First-principles data

r2SCAN gives Zr4Cu3Zn in P4/mmm a spontaneous magnetization of 0.23 T and a spin polarisation P(E_F) of -40 %. rVV10+SOC predicts that a (111)-cut slab of vanadium (thickness of about 8 Å, with substitution of the outermost V by Ta) has a density of states within about 0.2 eV of the Fermi energy of 1.521 states/eV per atom. r2SCAN gives AgPbBiF6 in P-31c an E_form of -2.2 eV per atom. r2SCAN+rVV10 predicts that Ba2TeS in P63/mmc (at 300 K) has a lattice heat conductivity of 2.6 W/(m·K), an isotopically pure lattice thermal conductivity of 2.7 W/(m·K), a κ_ph with boundary scattering for 100 nm grains of 1.8 W/(m·K), a lattice thermal diffusivity (D_lat) of 2.5 mm²/s, an isochoric heat capacity per unit volume of 1.07 MJ/(m³ K) and an anharmonic phonon line width in % of frequency (heat-capacity-weighted average) of 2.0. r2SCAN gives GdZr2F11 in Ibam an E_above_hull of 9 meV per atom, an energy of cohesion of 5.93 eV per atom and a density of 4.38 g/cm^3. HSE06 predicts that La2Pd3P4 in P-4m2 has a theoretical bandgap energy of 0.0 eV. r2SCAN predicts that Co2Rh4Be3Al2 in I4/mmm (remark: the magnetic order is undecided) has an energy of the lowest non-ferromagnetic order relative to the ferromagnetic state of -3 meV per magnetic atom. HSE06 gives Ba2MgO3 in Fddd a theoretical bandgap energy of 3.6 eV. r2SCAN predicts that the (101) surface of YCoSn in Pnma (remark: on (101), with the saddle 0.19 eV below the gas) has a ΔE‡_diss from NH3(g) (r²SCAN) of 0.00 eV. rev-vdW-DF2 gives a nanosheet of PbAt2 in R-3m (thickness of 2 layers) a cleavage energy of 0.2 J m-2. r2SCAN predicts that LaRh in Cmcm has an electron-phonon coupling parameter λ_ep of 0.23, a share of the total EPC constant due to the three lowest-frequency phonon branches of 40 %, a SC transition temperature (Tc) of 0.00 K, a T_c (anisotropic) of 0.00 K, a phonon-enhanced Sommerfeld coefficient of 1.9 mJ/(K² mol of formula units) and a density of states at the Fermi level for both spins of 0.33 per eV per atom. r2SCAN+rVV10 predicts that PtUSe4 in P2/m has a Pt 5d contribution to N(E_F) in states per eV per Pt atom of 0.44, a U 6d contribution to N(E_F) in states per eV per U atom of 0.11, a U 5f contribution to N(E_F) in states per eV per U atom of 0.91 and a Se 4p contribution to N(E_F) in states per eV per Se atom of 0.23. r2SCAN with HSE06 band edges gives interstitial Al in CaAl2O4 in P21/c (in the growth that favours it most) (remark: further charges may be stable) an E_form at the VBM (q = +3) of -10.41 eV, an E_form at the VBM (q = +2) of -5.62 eV and an E_form at the VBM (q = +1) of -1.10 eV. r2SCAN+rVV10 gives CaSn4Te5 in I4/mmm an E_form of -0.6 eV per atom. PBEsol gives SrIrSiGe2 in Fmm2 a density of states within about 0.4 eV of the Fermi energy of 0.364 states/eV per atom and a formation energy referenced to the I4mm phases of SrIrGe3 and SrIrSi3 of 17.44 meV per atom. r2SCAN+U gives YCoTeO6 in P-31c (calculated at 300 K) a cubic anharmonicity of the forces at classical thermal amplitudes as a percentage of the harmonic term of 12, a percent of heat-carrying phonon scattering due to four-phonon processes of 3 and a coherences' conductivity κ_C as a percentage of total lattice thermal conductivity of 2. r2SCAN predicts that Mn3FeBi4 in P-3m1 has a density of 9.26 g/cm^3, an energy relative to competing phases of 95 meV per atom, an energy of cohesion of 2.87 eV per atom and a N(E_F) of 0.45 per eV per atom. r2SCAN+rVV10 predicts that C11H15Cl6NO3 in P21 has an average electron effective mass of 2.80 m₀. r2SCAN+rVV10 gives HfSiO4(100) with a Ca(001) overlayer (remark: this method failed its lab check) a work of separation of 1.20 J m-2, a W_adh (upper limit 2 × metal surface energy) of 1.10 J m-2 and an equilibrium wetting angle θ_eq of 0 °. PBEsol predicts that VMnFeSn in F-43m has a frequency of the lowest Γ-point optical mode (negative values denote imaginary frequencies) of 163.0 cm⁻¹. r2SCAN gives SrCo4Ge6 in I-42m a volume-specific absorption cross-section σ_abs/V of a small sphere in H₂O (400–700 nm) of 9.4 μm²/μm³ and a volume-specific absorption cross-section σ_abs/V of a small sphere in H₂O (700–1350 nm) of 2.3 μm²/μm³. r2SCAN+U gives K2Cu2IrO6 in R-3m a Cu 3d contribution to N(E_F) in states per eV per Cu atom of 0.25, an Ir 5d contribution to N(E_F) in states per eV per Ir atom of 1.22 and an O 2p contribution to N(E_F) in states per eV per O atom of 0.34. r2SCAN+rVV10 predicts that R-3m Ti5Al2C3(0001) on F-43m CdTe(110) has a minimum interfacial distance of 2.67 angstrom and an interface dipole Δ of 0.732 eV. r2SCAN predicts that Ba3Pd4Ge2 in C2/m has a mean Ba Bader volume of 27.7 Å³, a mean Pd Bader volume of 23.6 Å³ and a mean Ge Bader volume of 24.1 Å³.